NbPt2 (Immm), at 600 K
functional: r²SCAN
remark: metallic, and in good metals electrons carry most of the heat; by r2SCAN, their part is 59 W/(m K) at 300 K; the lattice part leaves out scattering by electrons, so may be too high
lattice thermal conductivity: 4.2 W/(m K)
isotopically pure lattice thermal conductivity: 4.2 W/(m K)
lattice thermal conductivity in 100 nm grains: 3.5 W/(m K)
lattice thermal diffusivity: 1.6 mm²/s
isochoric heat capacity: 2.59 MJ/(m³ K)
heat capacity weighted anharmonic linewidth percent of frequency: 1.9

La₆RhP₂S₃ (C2/m)
functional: r2SCAN+rVV10
plasma frequency: 2.09 eV
rms Fermi velocity: 3.22 ×10⁵ m/s
resistivity times mean free path: 40.1 ×10⁻¹⁶ Ω m²
lowest plasma frequency: 1.33 eV
highest plasma frequency: 2.68 eV
resistivity times mean free path along best axis: 24.1 ×10⁻¹⁶ Ω m²

TlCuScF6 (C2)
functional: r2SCAN shifted to the HSE06 gap
onset of direct absorption at 1 per μm: 4.33 eV
calculated onset above band gap: 0.08 eV
onset of direct absorption at 10 per μm: 7.09 eV
direct absorption at 589 nm: 0.00 per μm
efficiency of an ideal solar cell 0.5 μm thick by direct absorption: 0.0 %

NaMnAm₃Ti₃O₁₂ (P1)
functional: r2SCAN+U
density: 8.02 g/cm³
formation energy with spin-orbit coupling: -3.137 eV/atom